Computed values

trigonal Sc6MgSi2S14 (P3, #143) by HSE06 => calculated electronic band gap 2.84 eV
C10H24CoN2O16S2 (P-1) by r²SCAN+U+rVV10 => occupation n_2p per N atom 3.3, band center ε_2p − E_VBM of occupied N states -6.22 eV, occupation n_1s per H atom 0.4, band center ε_1s − E_VBM of occupied H states -6.97 eV, occupation n_3d per Co atom 7.2, band center ε_3d − E_VBM of occupied Co states -2.03 eV
hexagonal Al3Ba4Si5 (P-6m2, #187) by r2SCAN => real part of the dielectric function at 633 nm 5.9, imaginary permittivity ε″ at 633 nm 8.7
stannite CZGS (I-42m, #121) by r2SCAN => ΔE_hull 0.0 meV per atom, cohesive energy per atom 3.68 eV per atom, mass density 4.41 g/cm3; vs experiment: density 4.354 g/cm³ (stannite, 300 K, X-ray)
hexagonal ditungsten nitride (W2N) (P63/mmc, #194) by PBEsol + spin-orbit coupling => ΔSC 0.20 meV, relative variation of the superconducting energy gap Δ 62 %, London length λL 50 nm, coherence length 310 nm, γ (with electron-phonon mass enhancement) 5.6 mJ/(K² mol of formula units), total DOS at the Fermi level (both spins) 0.53 per eV per atom
gallium(III) arsenide (GaAs), Mo_i center by r²SCAN with HSE06 band edges => number of unpaired spins in charge state +2 2, number of unpaired spins in charge state +1 1, number of unpaired spins in charge state 0 0.00
Ce2(CN2)N2 (P-3m1) by r2SCAN => occupation n_2p per N atom 3.8, band center ε_2p − E_VBM of occupied N states -2.73 eV
monoclinic PuSm2Ca3N6 (C2/m, #12) by r2SCAN (remark: 4f levels left out) => ΔE_hull 14 meV per atom, mass density 6.82 g/cm3, total mag. moment w/o 4f contribution 2 μB per formula unit
zincblende Si0.5Ge0.5, O_i-v_Si complex, ordered alloy by HSE06 (remark: v_Si–O_i(0) can rearrange into a lower defect; shallow levels aren't counted) => upper limit of the stable charge-state range 0 e
orthorhombic AlZnAg2F7 (Imma, #74) by r2SCAN => pressure coefficient of the highest-frequency mode 10.1 cm-1/GPa, γi of the highest-frequency mode 1.42, min. Grüneisen γ (modes ≥ 50 cm-1) -2.0, bulk modulus (K) 87 GPa
cubic lithium aluminum nitride (Li3AlN2) (Ia-3, #206), Li_Al center, defect formation energy minimized over growth conditions by r²SCAN with HSE06 band edges => ΔEf(q = -1) with the Fermi energy at the VBM 3.83 eV, ΔEf(q = -2) with the Fermi energy at the VBM 5.71 eV
NaYSi2O6 (C2/c) by HSE06 => calculated smallest direct band-gap energy Eg,dir 6.75 eV, calculated band gap in the presence of spin-orbit coupling 6.75 eV